formula & symmetry & theory & reflectance (450 nm) [%] & reflectance (550 nm) [%] & reflectance (633 nm) [%] & reflectance (650 nm) [%] \\
\hline
Ta$_2$CuSe$_5$ & Cmcm & r2SCAN+rVV10 & 37 & 35 & 41 & 40 \\
CuAu5Bi & P4/mmm & DFT-r2SCAN & 61 & 69 & 70 & 71 \\
Ta$_3$PbS$_6$ & P6$_3$/mcm & DFT-r2SCAN & 32 & 30 & 35 & 36 \\
Rh$_{12}$Sr$_2$Si$_7$ & P-6 & DFT-r2SCAN & 52 & 54 & 56 & 57 \\
TiHoGe & P4/nmm & DFT-r2SCAN & 53 & 46 & 46 & 45 \\
Rh$_2$Ni$_2$GeSi & Pmc2$_1$ & DFT-r2SCAN & 46 & 48 & 53 & 53 \\
Pd$_6$TaY & P4/mmm & DFT-r2SCAN & 59 & 62 & 59 & 59 \\
AgNi$_4$Mg & F-43m & DFT-r2SCAN & 54 & 59 & 64 & 64 \\
SnAgMg$_2$ & P2$_1$/m & DFT-r2SCAN & 65 & 61 & 64 & 64 \\
LaNiPt2Al4 & R-3m & DFT-r2SCAN & 45 & 43 & 49 & 51 \\
AlNiMgLa & Cmc2$_1$ & DFT-r2SCAN & 57 & 57 & 56 & 56 \\
Zn$_4$TiY & F-43m & DFT-r2SCAN & 41 & 48 & 49 & 52 \\